[r2SCAN] hexagonal octalithium silicate (space group #185): κ_L along the highest-κ direction at room temperature (r2SCAN, BTE) = 9.06 W/(m K)
[r2SCAN] HfGeO4 (space group I41/a), temperature: 300: κ_L along the highest-κ direction at room temperature (r2SCAN, BTE) = 13.70 W/(m K), isotope-pure κ_ph at room temperature, averaged over directions (BTE, r2SCAN) = 12.46 W/(m K), four-phonon scattering fraction for heat-carrying modes at room temperature from the Boltzmann transport equation with r2SCAN = 2.1 %, phonon mean free path at which the normalized cumulative κ_L reaches 0.5 (BTE with r2SCAN, T = 300 K) = 56.6 nm, κ_L along a at room temperature (BTE, r2SCAN) = 13.70 W/(m K), κ_ph(300 K) parallel to b from the Peierls–Boltzmann equation at the r²SCAN level = 13.70 W/(m K)